Computed values

According to r²SCAN + spin-orbit coupling, Cu2HgSnS4 (Pmn21) (remark: The undoped crystal's own electrons and holes change the coefficient by 10 μV/K or more up to 10¹⁹ per cm³ at 300 K, up to 10²⁰ at 600 K and up to 10²⁰ at 900 K, and the second set's often at heavier doping and lower temperature too. Those values, of which some even have their sign reversed, hang on the gap, and on giving electrons and holes the same relaxation time. r2SCAN usually makes a gap too narrow. HSE06 gives these bands a gap of 0.74 eV) has an intrinsic electrical conductivity in the a direction divided by the relaxation time at room temperature of 0.42 ×10¹⁸ per Ω m s, an intrinsic electrical conductivity in the a direction divided by the relaxation time at 600 K of 1.3 ×10¹⁸ per Ω m s, an intrinsic electrical conductivity in the a direction divided by the relaxation time at 900 K of 2.7 ×10¹⁸ per Ω m s, a σb/τ (undoped, 300 K) of 0.59 ×10¹⁸ per Ω m s, a σb/τ (undoped, 600 K) of 1.7 ×10¹⁸ per Ω m s and a σb/τ (undoped, 900 K) of 3.2 ×10¹⁸ per Ω m s.
According to r²SCAN-L, Ti₂InB₂ (Cmmm) has a formation energy of -0.62 eV per atom.
At the HSE06 + spin-orbit coupling level, CdIn₄P₄Se (R3m) shows a Seebeck tensor component Saa at 900 K without doping of -488 μV K⁻¹ and an undoped thermopower at 900 K with ∇T along c of -661 μV K⁻¹.
According to r²SCAN with HSE06 band edges, an O-site vacancy in BaNb₂O₄ (Pbcm) (Wyckoff 4d, x = 0.48, y = 0.65, z = 0.25) has a structural relaxation energy after a defect of charge -1 captures a hole of 0.21 eV and an average vibrational quantum for hole capture by a center of charge -1 of 37 meV.